Calculated properties

DFT (r2SCAN) gives Ca2Cu3Zn [Fmmm, no. 69] a g(EF) of 0.45 per eV per atom.

DFT (r2SCAN) gives HoPtSi [Pnma, no. 62] an elastic constant C11 of 209 GPa, an elastic constant C12 of 81.1 GPa, an elastic constant C13 of 94.7 GPa, an elastic constant C22 of 261 GPa, an elastic constant C23 of 133 GPa and an elastic constant C33 of 233 GPa.

AK13 predicts that Al2NP [R3m, no. 160] (+1.6% biaxial strain in the (10-10) plane) has a threshold energy for strong absorption (10 per micrometer) of 3.541 eV, a spectral reflectance at 589 nm of 20.04 %, a refractive index at 589 nm of 2.621, an Im(ñ) at 589 nm of 0.013, a refractive index at 193 nm of 2.606 and an Im(ñ) at 193 nm of 2.211.

DFT (r2SCAN) gives CrPt6Cu [Fm-3m, no. 225] a shear modulus of 89.8 GPa, a Young's modulus E of 240 GPa, a Poisson's ratio ν of 0.33, a volumetric mass density of 18.2 g cm⁻³, a K of 240 GPa and an elastic anisotropy (universal index) of 0.30.

DFT (r2SCAN) predicts that Ga2Al3As5 [I-4m2, no. 119] has a volume of 23 Å³/atom.

r2SCAN + spin-orbit coupling predicts that electrons in Sr2ZnO3 [Pnma] has a Seebeck coefficient S at T = 600 K and doping concentration 1e+18 cm⁻³ of -448 μV/K, a Seebeck coefficient S at T = 600 K and doping concentration 1e+19 cm⁻³ of -255 μV/K and a Seebeck coefficient S at T = 600 K and doping concentration 1e+20 cm⁻³ of -95 μV/K.

DFT (r2SCAN) gives LaPtAl [Pbcm, no. 57] a lanthanum electric field gradient (Vzz) of -13.0 ×10²¹ V/m², an absolute value of the nuclear quadrupole coupling constant of lanthanum of 64.7 MHz, a position of the highest-frequency peak in the lanthanum NQR spectrum of 13.9 MHz, an aluminum electric field gradient (Vzz) of -2.32 ×10²¹ V/m² and a quadrupole asymmetry parameter for aluminum of 0.06.

BEEF-vdW gives Zn incorporated on the Si sublattice in CaRh2GaSi [I4mm, no. 107] (1 in 5) an electronic DOS in a window of about ±0.4 eV centered on the Fermi energy of 0.406 states/eV per atom.

r2SCAN+rVV10 predicts that C20H18Fe3N4O18 [P-1] has a dNN(Fe–O) of 1.99 Å.

r2SCAN+U+rVV10 predicts that LiTlMnI4 [I-4, no. 82] has a net spin moment of 0.0 μB per atom.

DFT (r2SCAN) predicts that As 3d in CrPd5As [P4/mmm, no. 123] (reference: arsenic, in space group 166) has a binding energy relative to the Fermi level of 41.39 eV, a chemical shift of the core level of -0.31 eV, an initial-state BE shift of -0.07 eV and a final-state contribution to the core-level shift of -0.24 eV.

r2SCAN+rVV10 gives amorphous Si73Mg27 oxynitride with 69% N (remark: a learned potential made the glass) a harmonic heat capacity at 100 K of 0.211 J g⁻¹ K⁻¹, a harmonic heat capacity at 150 K of 0.375 J g⁻¹ K⁻¹, a harmonic heat capacity at 200 K of 0.520 J g⁻¹ K⁻¹, a harmonic heat capacity at 250 K of 0.642 J g⁻¹ K⁻¹, a harmonic heat capacity at 300 K of 0.744 J g⁻¹ K⁻¹ and a harmonic heat capacity at 400 K of 0.892 J g⁻¹ K⁻¹.

hybrid DFT (HSE06) predicts that Ca2ZrVO6 [P21/c] has a size of the largest magnetic moment inside any vanadium atomic sphere of 0.79 μB.

DFT (r2SCAN) gives Ta5Nb3O12 [R-3, no. 148] (temperature: 300, grain: 50) a phonon thermal conductivity κph in the direction where it is highest, from the Boltzmann equation with r2SCAN at 300 K of 11.13 W/m-K, a direction-averaged phonon thermal conductivity of the isotopically pure crystal at 300 K from the Boltzmann transport equation with r2SCAN of 11.05 W/m-K, a fractional four-phonon contribution to the inverse lifetime of heat-carrying phonons at 300 K from Boltzmann transport theory at the r2SCAN level of 1.9 %, a phonon mean free path at which the normalized cumulative κL reaches 0.5 (BTE with r2SCAN, T = 300 K) of 167.4 nm, a lattice thermal conductivity along the a axis at 300 K from the Boltzmann transport equation with r2SCAN of 11.13 W/m-K and a b-axis κl at T = 300 K obtained by solving the BTE with the r²SCAN functional of 11.13 W/m-K.

DFT (r2SCAN) gives AsGaCl6 [R-3, no. 148] a volume of 23 Å³/atom.

DFT (r2SCAN) gives η-W3Fe3C a W 5d partial density of states at the Fermi level per eV per W atom of 0.84, a Fe 3d partial density of states at the Fermi level per eV per Fe atom of 0.62 and a C 2p partial density of states at the Fermi level per eV per C atom of 0.14.